With vdW-DF2, we obtain for iron monoarsenide (FeAs) [P6_3/mmc] (remark: doubtful) a volume of the conventional unit cell of 69.67 Å³ and a number of atoms in the cell of 4.
With PBEsol, we obtain for CaIn2 [Fd-3m] a unit cell volume of 629.4 Å³ and a number of formula units Z of 8.
With PET-OMAD-S (machine-learned potential), we obtain for Pd3AgCu2 [P4/mmm] a cell volume of 83.16 Å³ and a number of formula units Z of 1.
With r2SCAN, we obtain for Cu3 Li1 O6 Ru2 [C2/m] a volume of the unit cell of 265.4 Å³ and a number of atoms in the cell of 24.
Calculations on Mg5 Pd6 Sb1 [Cmmm] with r2SCAN yield a cell volume of 387.8 Å³ and a number of atoms in the cell of 24.
With PW91, we obtain for K4Pb2P2BrCl [Immm] (remark: doubtful: the k-mesh, or the interpolation on it, may be too coarse) a volume of the conventional unit cell of 712.2 Å³ and a number of formula units Z of 2.
With HSE06, we obtain for Au4CuGaAs [P4/mmm] (remark: doubtful: it relaxed to a cell whose proportions differ from the given one's by over 8%) a unit cell volume of 123.7 Å³, a number of formula units Z of 1 and a volume per atom of 17.67 Å³.
With PBEsol, we obtain for Ca4Pt3 [P4/mmm] a unit-cell volume (7 atoms) of 162.9 Å³.
Calculations on As2 Be1 Rb2 Zn1 [Pccm] with HSE06+D3 yield a volume of the conventional unit cell (12 atoms) of 271.1 Å³.
With PBEsol, we obtain for C5 N1 Nb6 [P-31m] a cell volume of 130.4 Å³ and a number of atoms in the cell of 12.
Calculations on NaLa2Se3 [P-3m1] with SevenNet-0 (machine-learned potential) yield a unit cell volume (6 atoms) of 171.6 Å³ and a volume per atom of 28.61 Å³.
With r2SCAN+rVV10, we obtain for Br1 Cl3 Pb1 [P2_1/m] a unit cell volume of 306.9 Å³, a number of atoms in the cell of 10 and a volume per atom of 30.69 Å³.
Calculations on Mg12Zn2In3Ga [P-6] with PET-OMat-S (machine-learned potential) yield a conventional cell volume of 385.1 Å³, a number of formula units Z of 1 and a volume per atom of 21.40 Å³.
Calculations on K3 O4 Pt2 [Cmcm] with r2SCAN yield a unit-cell volume (36 atoms) of 647.6 Å³.
Calculations on HfTaSi2C4 [P3m1] with r2SCAN+rVV10 yield a unit cell volume of 100.7 Å³ and a number of atoms in the cell of 8.
With r2SCAN+rVV10, we obtain for C6 N6 O3 [P6_3/m] a cell volume V of 382.2 Å³ and a number of formula units Z of 2.
With HSE06, we obtain for KGa3Al2SnP6 [P3m1] a cell volume (Z = 1) of 290.8 Å³.
With PBE, we obtain for Al4PAs2Sb [R3m] a conventional cell volume (hexagonal axes) of 585.5 Å³ and a number of formula units Z of 3.
With SG4, we obtain for Cd2 K2 S4 Sr1 [C2/m] a unit cell volume (18 atoms) of 484.3 Å³.
Calculations on B4 Be1 H2 O8 [P2_1] with r2SCAN yield a conventional cell volume of 211.2 Å³ and a number of formula units Z of 2.
With WC, we obtain for Nb3Se [Pm-3n] a unit-cell volume (Z = 2) of 135.6 Å³.
With r2SCAN+D3(BJ)-ATM, we obtain for Ag1 Cs1 Hg1 Se2 [I-4m2] a volume of the conventional unit cell (Z = 2) of 287.3 Å³.
With PBEsol, we obtain for Ag2 Pb1 Te3 [Cc] a cell volume V (24 atoms) of 800.7 Å³ and a volume per atom of 33.36 Å³.
Calculations on Ti5Pb3 [P63/mcm] with PBEsol yield a volume of the conventional unit cell (Z = 2) of 310.3 Å³.